First-principles data

DFT (r2SCAN) predicts that KFeAlH6 (space group P312) has an elastic modulus c11 of 125 GPa, an elastic modulus c12 of 36.1 GPa, an elastic modulus c13 of 16.7 GPa, an elastic modulus c33 of 68.8 GPa, an elastic modulus c44 of 11.9 GPa and an elastic modulus c15 of 4.3 GPa.
r2SCAN with HSE06 band edges gives an O atom occupying a Se lattice site in BiCoSe (space group P213) (in the growth that favours it most) a formation energy at the VBM for charge state +1 of 1.56 eV and a formation energy at the VBM for charge state 0 of 2.12 eV.
r2SCAN+rVV10 predicts that Cu(001) on top of TiSi(210) has an interface distance d_int of 1.65 Å.
SOGGA gives Be2Si2As3P (space group C2) a hole effective mass (harmonic mean over directions) of 0.252 mₑ.
a dielectric-dependent hybrid + spin-orbit coupling predicts that a Ba0.5Pb0.5Sn0.75Ti0.25O3/BaHfxSn1−xO3 (x = 0.5) heterostructure, coherently strained to (001)-oriented Ba0.5Pb0.5Sn0.75Ti0.25O3 has a valence band lineup (first layer measured from the second layer) of 0.605 eV, a theoretical energy gap of the first layer of 3.966 eV and a theoretical energy gap of the second layer of 6.828 eV.
r2SCAN with HSE06 band edges predicts that an Al atom occupying a Ge lattice site in K2Ge(IO3)6 (space group R-3) has a luminescence band width at 300 K for capture of an electron by the defect with charge 0 of 0.73 eV.
r2SCAN+rVV10 gives amorphous In0.49Ga0.32Mg0.12Zn0.07O1.405 (remark: a learned potential made the glass) an optical dielectric constant of 4.05 and a static dielectric constant of 14.6.
DFT (PBEsol) predicts that Hf3RhAu2Al3 (space group P-62m) has a formation enthalpy of -0.74 eV per atom.
RS-DDH gives K2TaNbO6 (space group R3m) (1 + 1 superlattice) a median of the energy distribution of optical transitions of 8.610 eV.
DFT (r2SCAN) predicts that CrRh4Pt4 (space group I4/mmm) has a formation enthalpy of -0.15 eV per atom.
DFT (r2SCAN) gives a (100)-oriented body-centered tetragonal protactinium metal surface (Pa termination above Pa) a perpendicular relaxation of the outermost protactinium atoms away from the slab's central plane of -0.19 Å.
HSE06 + spin-orbit coupling gives orthorhombic silicon diphosphide (space group Pbam) an undoped c-axis Seebeck coefficient at 900 K of -886 μV/K.
hybrid DFT (HSE06) gives Na3NbS4 (space group Fdd2) a theoretical lowest direct bandgap of 3.19 eV and a theoretical Eg (with SOC) of 3.19 eV.
DFT (r2SCAN) predicts that Pd5Zn6 (space group Immm) has a real permittivity ε′ at 633 nm of -10 and an ε2 at 633 nm of 11.
PBEsol+U gives Ba3ZnIrO6 (space group C2/c) (remark: without LO-TO splitting) a highest optical phonon frequency at Γ of 620 cm-1.
DFT (r2SCAN) gives Ti3Co2Rh (space group P4/mmm) an avg. Bader vol. (Ti) of 9.8 Å^3, an avg. Bader vol. (Co) of 16.8 Å^3 and an avg. Bader vol. (Rh) of 20.0 Å^3.